DFT results

| Compound | Symmetry | Theory | Remark | Result |
|---|---|---|---|---|
| ZrNiCu | I4mm | MACE-MPA-0 (machine-learned potential) | - | elastic stiffness constant C44 55.46 GPa; polycrystalline Poisson's ratio ν (Hill average) 0.301; polycrystalline P-wave velocity 5.209 km s⁻¹; transverse sound velocity vt of the polycrystalline aggregate 2.780 km s⁻¹; Debye temperature ΘD from the average sound velocity 372.4 K |
| BaAu2Si | P6_3/mmc | PET-OMAD-S (machine-learned potential) | - | elastic stiffness constant C44 17.30 GPa; polycrystalline Poisson's ratio ν (Hill average) 0.329; polycrystalline P-wave velocity 3.052 km s⁻¹; transverse sound velocity vt of the polycrystalline aggregate 1.540 km s⁻¹; Debye temperature ΘD from the average sound velocity 177.9 K |
| MgMnNi2N | P4/mmm | MACE-MPA-0 (machine-learned potential) | - | elastic stiffness constant C44 62.21 GPa; polycrystalline Poisson's ratio ν (Hill average) 0.305; polycrystalline P-wave velocity 6.057 km s⁻¹; transverse sound velocity vt of the polycrystalline aggregate 3.207 km s⁻¹; Debye temperature ΘD from the average sound velocity 472.0 K |
| Ga2AlB2Sb5 | R3m | DFT (PBEsol) | - | elastic stiffness constant C44 33.29 GPa; polycrystalline Poisson's ratio ν (Hill average) 0.257; theoretical Vickers hardness (Hv, empirical model) 5.596 GPa; polycrystalline P-wave velocity 4.550 km s⁻¹; transverse sound velocity vt of the polycrystalline aggregate 2.603 km s⁻¹; Debye temperature ΘD from the average sound velocity 297.7 K |
| Mg3La2O6 | R3m | SevenNet-l3i5 (machine-learned potential) | doubtful: the cell is unstable against strain in DFT | elastic stiffness constant C44 24.87 GPa; polycrystalline Poisson's ratio ν (Hill average) 0.364; polycrystalline P-wave velocity 5.540 km s⁻¹; transverse sound velocity vt of the polycrystalline aggregate 2.562 km s⁻¹; Debye temperature ΘD from the average sound velocity 343.4 K |
| Fe3Co4Ga2 | P-3m1 | SevenNet-l3i5 (machine-learned potential) | - | elastic stiffness constant C44 44.71 GPa; polycrystalline Poisson's ratio ν (Hill average) 0.385; polycrystalline P-wave velocity 4.897 km s⁻¹; transverse sound velocity vt of the polycrystalline aggregate 2.122 km s⁻¹; Debye temperature ΘD from the average sound velocity 314.1 K |
| In4Al4NAs7 | R3m | PET-MAD-S 1.6 (machine-learned potential) | - | elastic stiffness constant C44 29.12 GPa; polycrystalline Poisson's ratio ν (Hill average) 0.289; theoretical Vickers hardness (Hv, empirical model) 5.003 GPa; polycrystalline P-wave velocity 4.812 km s⁻¹; transverse sound velocity vt of the polycrystalline aggregate 2.622 km s⁻¹; Debye temperature ΘD from the average sound velocity 302.7 K |
| GaAl3AsSb3 | P3m1 | PET-OMAD-S (machine-learned potential) | - | elastic stiffness constant C44 24.73 GPa; polycrystalline Poisson's ratio ν (Hill average) 0.274; theoretical Vickers hardness (Hv, empirical model) 4.259 GPa; polycrystalline P-wave velocity 4.508 km s⁻¹; transverse sound velocity vt of the polycrystalline aggregate 2.516 km s⁻¹; Debye temperature ΘD from the average sound velocity 276.2 K |